Simulation summary

Within r2SCAN meta-GGA, orthorhombic Co2NiAl9 in Immm is found to have a field gradient Vzz (Ni) of -1.60 ×10²¹ V/m², a field gradient's asymmetry (Ni) of 0.52, a quadrupole coupling size (Ni) of 6.27 MHz and a highest NQR line (Ni) of 3.27 MHz. Within r2SCAN meta-GGA, monoclinic Sc8Ni2Rh in C2/m is found to have a field gradient Vzz (Ni) of -2.59 ×10²¹ V/m², a field gradient's asymmetry (Ni) of 0.65, a quadrupole coupling size (Ni) of 10.1 MHz, a highest NQR line (Ni) of 5.41 MHz, a field gradient Vzz (Rh) of 5.73 ×10²¹ V/m² and a field gradient's asymmetry (Rh) of 0.60. monoclinic Ca6As2N in P21/c was studied in r2SCAN+rVV10, where its field gradient Vzz (As) equals -5.95 ×10²¹ V/m², its field gradient's asymmetry (As) equals 0.71, its quadrupole coupling size (As) equals 44.8 MHz, its highest NQR line (As) equals 24.2 MHz, its field gradient Vzz (N) equals -1.48 ×10²¹ V/m² and its field gradient's asymmetry (N) equals 0.63. monoclinic RbSnGeCl5 in C2/c was studied in r2SCAN+rVV10, where its field gradient Vzz (Rb) equals 2.87 ×10²¹ V/m², its field gradient's asymmetry (Rb) equals 0.04, its quadrupole coupling size (Rb) equals 9.28 MHz, its highest NQR line (Rb) equals 4.64 MHz, its field gradient Vzz (Sn) equals 8.78 ×10²¹ V/m² and its field gradient's asymmetry (Sn) equals 0.44. HfPt2Zn3 in P6/mmm was studied in r2SCAN meta-GGA, where its field gradient Vzz (Hf) equals 39.5 ×10²¹ V/m², its field gradient's asymmetry (Hf) equals 0.00, its quadrupole coupling size (Hf) equals 3221 MHz, its highest NQR line (Hf) equals 690 MHz, its field gradient Vzz (Zn) equals 7.48 ×10²¹ V/m² and its field gradient's asymmetry (Zn) equals 0.69. Within r2SCAN+U, TmCoO3 in Pnma is found to have a field gradient Vzz (Co) of -1.81 ×10²¹ V/m², a field gradient's asymmetry (Co) of 1, a quadrupole coupling size (Co) of 18.3 MHz and a highest NQR line (Co) of 3.51 MHz. Within r2SCAN meta-GGA, tetragonal SrGeN2 in I-42d is found to have a field gradient Vzz (Sr) of 8.76 ×10²¹ V/m², a field gradient's asymmetry (Sr) of 0.00, a quadrupole coupling size (Sr) of 64.6 MHz, a highest NQR line (Sr) of 10.8 MHz, a field gradient Vzz (Ge) of 4.67 ×10²¹ V/m² and a field gradient's asymmetry (Ge) of 0.00. Within r2SCAN meta-GGA, tetragonal Zr6CoZn in I4/mmm is found to have a field gradient Vzz (Co) of -1.98 ×10²¹ V/m², a field gradient's asymmetry (Co) of 0.00, a quadrupole coupling size (Co) of 20.1 MHz, a highest NQR line (Co) of 4.32 MHz, a field gradient Vzz (Zn) of -1.62 ×10²¹ V/m² and a field gradient's asymmetry (Zn) of 0.00.